Calculated properties

- Na2AsPS4 (space group P1), +2% uniaxial strain along [001], other dimensions held: DFT-PBEsol lowest optical phonon at the zone centre (negative if imaginary) 55.97 cm⁻¹, mean electronic relative permittivity 5.579, long-wavelength refractive index (mean over directions) 2.362
- cubic CaSiO3 perovskite, +1% uniaxial strain along [001]: rigid-ion Morse (force field) lowest optical phonon at the zone centre (negative if imaginary) 231.6 cm⁻¹
- Cu2ScMg (space group Fm-3m), +1% biaxial strain in the (111) plane: SevenNet-l3i5 (machine-learned potential) lowest optical phonon at the zone centre (negative if imaginary) 108.5 cm⁻¹
- NiRuW2 (space group Pmm2): SOGGA11 lowest optical phonon at the zone centre (negative if imaginary) 61.45 cm⁻¹
- NiRh2ZnC (space group P4/mmm): DFT-PBEsol lowest optical phonon at the zone centre (negative if imaginary) 94.10 cm⁻¹
- InLu2 (space group P63/mmc), on the lattice of Y2In: SevenNet-l3i5 (machine-learned potential) lowest optical phonon at the zone centre (negative if imaginary) 32.16 cm⁻¹
- MgCsSbBr6 (space group P312): BEEF-vdW lowest optical phonon at the zone centre (negative if imaginary) 24.76 cm⁻¹
- Ta2WVC4 (space group Cmmm): MACE-MPA-0 (machine-learned potential) lowest optical phonon at the zone centre (negative if imaginary) -48.95 cm⁻¹
- L10 VIr (space group P4/mmm): optB88-vdW lowest optical phonon at the zone centre (negative if imaginary) 161.9 cm⁻¹
- MoB3 (space group R-3m), +0.8% biaxial strain in the (0001) plane: CHGNet 0.3.0 (machine-learned potential) lowest optical phonon at the zone centre (negative if imaginary) 157.5 cm⁻¹
- GaZrSc (space group P4/nmm): DFT-PBEsol lowest optical phonon at the zone centre (negative if imaginary) 70.94 cm⁻¹, resistivity from phonons at 300 K (in the basal plane) 37.56 μΩ cm, resistivity from phonons at 300 K (along c) 109.7 μΩ cm, electron-phonon coupling constant λ 0.364, electrons' mean free path at 300 K 4.141 nm
- PdRuZr4 (space group P4/mmm): SevenNet-0 (machine-learned potential) lowest optical phonon at the zone centre (negative if imaginary) 29.95 cm⁻¹